Calculated properties

At the HSE06+D3(BJ) level, MgPbBr4 in P2/m shows a conventional cell volume of 178.5 Å³ and a number of atoms in the cell of 6. According to r2SCAN+rVV10, V$_2$Au$_3$P$_3$ in P$\bar{6}$m2 has a conventional cell volume of 124.1 Å³ and a number of atoms in the cell of 8.